First-principles data

YCo2Zn3 [Imma] by DFT-r2SCAN -> energy above the convex hull 83 meV atom⁻¹, E_coh 3.19 eV atom⁻¹, density of states at the Fermi level 0.44 per eV per atom, unrenormalized Sommerfeld coefficient γ0 6.18 mJ/(mol K²), ρ 7.25 g/cc
TaV3Ga2 [C2/m] by DFT-r2SCAN -> energy above the convex hull 129 meV atom⁻¹, E_coh 4.79 eV atom⁻¹, density of states at the Fermi level 0.51 per eV per atom, unrenormalized Sommerfeld coefficient γ0 7.14 mJ/(mol K²), ρ 9.00 g/cc, SOC-corrected formation energy -0.177 eV atom⁻¹
AgGa8Al2 [P4/mmm] by DFT-r2SCAN -> energy above the convex hull 129 meV atom⁻¹, E_coh 2.86 eV atom⁻¹, density of states at the Fermi level 0.35 per eV per atom, unrenormalized Sommerfeld coefficient γ0 9.0 mJ/(mol K²), ρ 6.11 g/cc
FePt2 [C2/m] by DFT-r2SCAN -> energy above the convex hull 43 meV atom⁻¹, E_coh 5.61 eV atom⁻¹, density of states at the Fermi level 0.49 per eV per atom, unrenormalized Sommerfeld coefficient γ0 3.48 mJ/(mol K²), ρ 16.97 g/cc, SOC-corrected formation energy -0.246 eV atom⁻¹
HfV2Mn3 [P4/mmm] by DFT-r2SCAN -> energy above the convex hull 46 meV atom⁻¹, E_coh 4.39 eV atom⁻¹, density of states at the Fermi level 0.59 per eV per atom, unrenormalized Sommerfeld coefficient γ0 8.28 mJ/(mol K²), ρ 8.21 g/cc, SOC-corrected formation energy -0.163 eV atom⁻¹
PdPtAgIn [F-43m] by DFT-r2SCAN -> energy above the convex hull 28 meV atom⁻¹, E_coh 4.15 eV atom⁻¹, density of states at the Fermi level 0.37 per eV per atom, unrenormalized Sommerfeld coefficient γ0 3.48 mJ/(mol K²), ρ 13.03 g/cc, SOC-corrected formation energy -0.363 eV atom⁻¹
FeIr [C2/m] by DFT-r2SCAN -> energy above the convex hull 79 meV atom⁻¹, E_coh 6.02 eV atom⁻¹, density of states at the Fermi level 0.74 per eV per atom, unrenormalized Sommerfeld coefficient γ0 3.48 mJ/(mol K²), ρ 15.47 g/cc, SOC-corrected formation energy -0.122 eV atom⁻¹
Ni4FeS4 [I-42m] by DFT-r2SCAN -> energy above the convex hull 56 meV atom⁻¹, E_coh 4.31 eV atom⁻¹, density of states at the Fermi level 0.60 per eV per atom, unrenormalized Sommerfeld coefficient γ0 12.69 mJ/(mol K²), ρ 5.17 g/cc
ordered Ta2.5Nb2.5W [C2/m] by DFT-r2SCAN -> energy above the convex hull 8 meV atom⁻¹, E_coh 7.36 eV atom⁻¹, density of states at the Fermi level 1.07 per eV per atom, unrenormalized Sommerfeld coefficient γ0 15.18 mJ/(mol K²), ρ 13.65 g/cc, SOC-corrected formation energy -0.031 eV atom⁻¹
Cs6PtCl2 [Pnnm] by r²SCAN+rVV10 -> energy above the convex hull 86 meV atom⁻¹, E_coh 2.49 eV atom⁻¹, density of states at the Fermi level 0.14 per eV per atom, unrenormalized Sommerfeld coefficient γ0 2.88 mJ/(mol K²), ρ 3.37 g/cc, SOC-corrected formation energy -0.973 eV atom⁻¹
Ti2AsN [R3m] by DFT-r2SCAN -> energy above the convex hull 107 meV atom⁻¹, E_coh 5.65 eV atom⁻¹, density of states at the Fermi level 0.16 per eV per atom, unrenormalized Sommerfeld coefficient γ0 1.48 mJ/(mol K²), ρ 5.98 g/cc
VFe3Si4 [R3] by DFT-r2SCAN -> energy above the convex hull 74 meV atom⁻¹, E_coh 4.94 eV atom⁻¹, density of states at the Fermi level 0.45 per eV per atom, unrenormalized Sommerfeld coefficient γ0 8.40 mJ/(mol K²), ρ 5.93 g/cc
Sc2RuAl [P4/mmm] by DFT-r2SCAN -> energy above the convex hull 60 meV atom⁻¹, E_coh 5.05 eV atom⁻¹, density of states at the Fermi level 0.41 per eV per atom, unrenormalized Sommerfeld coefficient γ0 3.88 mJ/(mol K²), ρ 5.13 g/cc
Au7ZnIn2Sb2 [I4/mmm] by DFT-r2SCAN -> energy above the convex hull 76 meV atom⁻¹, E_coh 3.03 eV atom⁻¹, density of states at the Fermi level 0.36 per eV per atom, unrenormalized Sommerfeld coefficient γ0 10.2 mJ/(mol K²), ρ 11.99 g/cc, SOC-corrected formation energy -0.096 eV atom⁻¹
YSc3Ag4 [P4/mmm] by DFT-r2SCAN -> energy above the convex hull 6 meV atom⁻¹, E_coh 3.73 eV atom⁻¹, density of states at the Fermi level 0.68 per eV per atom, unrenormalized Sommerfeld coefficient γ0 12.72 mJ/(mol K²), ρ 6.52 g/cc
Ti2FeNiIr2Ga2 [P-4m2] by DFT-r2SCAN -> energy above the convex hull 31 meV atom⁻¹, E_coh 5.48 eV atom⁻¹, density of states at the Fermi level 0.45 per eV per atom, unrenormalized Sommerfeld coefficient γ0 8.56 mJ/(mol K²), ρ 11.26 g/cc, SOC-corrected formation energy -0.649 eV atom⁻¹
Ca2PtSi3 [Fmmm] by DFT-r2SCAN -> energy above the convex hull 7 meV atom⁻¹, E_coh 4.82 eV atom⁻¹, density of states at the Fermi level 0.33 per eV per atom, unrenormalized Sommerfeld coefficient γ0 4.68 mJ/(mol K²), ρ 4.79 g/cc, SOC-corrected formation energy -0.835 eV atom⁻¹
Y4N3S [R-3m] by DFT-r2SCAN -> energy above the convex hull 1 meV atom⁻¹, E_coh 6.26 eV atom⁻¹, density of states at the Fermi level 0.17 per eV per atom, unrenormalized Sommerfeld coefficient γ0 3.20 mJ/(mol K²), ρ 5.52 g/cc
Ti3CAs [Cmcm] by DFT-r2SCAN -> energy above the convex hull 0.0 meV atom⁻¹, E_coh 5.94 eV atom⁻¹, density of states at the Fermi level 0.46 per eV per atom, unrenormalized Sommerfeld coefficient γ0 5.45 mJ/(mol K²), ρ 5.59 g/cc
Y4Pt3Ag [Pm] by DFT-r2SCAN -> energy above the convex hull 0.0 meV atom⁻¹, E_coh 5.65 eV atom⁻¹, density of states at the Fermi level 0.60 per eV per atom, unrenormalized Sommerfeld coefficient γ0 11.36 mJ/(mol K²), ρ 9.63 g/cc, SOC-corrected formation energy -1.084 eV atom⁻¹
Nb2Ni3Pt3 [R32] by DFT-r2SCAN -> energy above the convex hull 94 meV atom⁻¹, E_coh 5.95 eV atom⁻¹, density of states at the Fermi level 0.62 per eV per atom, unrenormalized Sommerfeld coefficient γ0 11.76 mJ/(mol K²), ρ 13.89 g/cc, SOC-corrected formation energy -0.458 eV atom⁻¹
Pt2Sn [Pnma] by DFT-r2SCAN -> energy above the convex hull 73 meV atom⁻¹, E_coh 5.26 eV atom⁻¹, density of states at the Fermi level 0.27 per eV per atom, unrenormalized Sommerfeld coefficient γ0 1.89 mJ/(mol K²), ρ 16.14 g/cc, SOC-corrected formation energy -0.338 eV atom⁻¹
MgInGa3 [P2_1/c] by DFT-r2SCAN -> energy above the convex hull 73 meV atom⁻¹, E_coh 2.55 eV atom⁻¹, density of states at the Fermi level 0.31 per eV per atom, unrenormalized Sommerfeld coefficient γ0 3.65 mJ/(mol K²), ρ 5.58 g/cc
Ni12Cu2Si7 [P-6] by DFT-r2SCAN -> energy above the convex hull 26 meV atom⁻¹, E_coh 5.03 eV atom⁻¹, density of states at the Fermi level 0.33 per eV per atom, unrenormalized Sommerfeld coefficient γ0 16.2 mJ/(mol K²), ρ 7.43 g/cc